First-principles data

crystal & symmetry & system & functional & result \\
\hline
Cu2 Gd1 Lu1 O2 Te2 & P4mm & recoil-free γ-ray resonance absorption by gadolinium-155 & DFT (r2SCAN) & gadolinium isomer shift δ_IS (rel. to source in SmPd₃ matrix) 0.54 mm/s; Gd quadrupole coupling constant 6.05 mm/s; EFG V_zz (Gd) 13.7 ×10²¹ V/m²; Gd quadrupolar asymmetry parameter η_Q 0.00 \\
Gd3Fe5O12 & Ia-3d & 155Gd Mössbauer spectrum & DFT (r2SCAN) & gadolinium isomer shift δ_IS (rel. to source in SmPd₃ matrix) 0.57 mm/s; Gd quadrupole coupling constant 3.41 mm/s; EFG V_zz (Gd) 7.75 ×10²¹ V/m²; Gd quadrupolar asymmetry parameter η_Q 0.86 \\
gadolinium pyrosilicate & P2₁/c & recoil-free γ-ray resonance absorption by gadolinium-155 & DFT (r2SCAN) & gadolinium isomer shift δ_IS (rel. to source in SmPd₃ matrix) 0.52 mm/s; Gd quadrupole coupling constant 8.93 mm/s; EFG V_zz (Gd) 20.3 ×10²¹ V/m²; Gd quadrupolar asymmetry parameter η_Q 0.45 \\
Ag1 Gd1 Pb1 Se3 & P2₁/m & recoil-free γ-ray resonance absorption by gadolinium-155 & r2SCAN+rVV10 & gadolinium isomer shift δ_IS (rel. to source in SmPd₃ matrix) 0.52 mm/s; Gd quadrupole coupling constant -1.31 mm/s; EFG V_zz (Gd) -2.97 ×10²¹ V/m²; Gd quadrupolar asymmetry parameter η_Q 0.85 \\
Cu4 Gd1 In1 & F4̄3m & recoil-free γ-ray resonance absorption by gadolinium-155 & DFT (r2SCAN) & gadolinium isomer shift δ_IS (rel. to source in SmPd₃ matrix) 0.30 mm/s; Gd quadrupole coupling constant -0.01 mm/s \\
Gd1 Lu1 S3 & Cmcm & recoil-free γ-ray resonance absorption by gadolinium-155 & DFT (r2SCAN) & gadolinium isomer shift δ_IS (rel. to source in SmPd₃ matrix) 0.59 mm/s; Gd quadrupole coupling constant -4.67 mm/s; EFG V_zz (Gd) -10.6 ×10²¹ V/m²; Gd quadrupolar asymmetry parameter η_Q 0.93 \\
Gd(TeO3)F & P21/m & 155Gd Mössbauer spectrum & DFT (r2SCAN) & gadolinium isomer shift δ_IS (rel. to source in SmPd₃ matrix) 0.56 mm/s; Gd quadrupole coupling constant 2.79 mm/s; EFG V_zz (Gd) 6.35 ×10²¹ V/m²; Gd quadrupolar asymmetry parameter η_Q 0.49 \\
GdSn3 & Pm-3m & 155Gd Mössbauer spectrum & DFT (r2SCAN) & gadolinium isomer shift δ_IS (rel. to source in SmPd₃ matrix) 0.65 mm/s; Gd quadrupole coupling constant -0.03 mm/s \\
rock-salt gadolinium nitride & - & recoil-free γ-ray resonance absorption by gadolinium-155 & DFT (r2SCAN) & gadolinium isomer shift δ_IS (rel. to source in SmPd₃ matrix) 0.43 mm/s; Gd quadrupole coupling constant 0.00 mm/s \\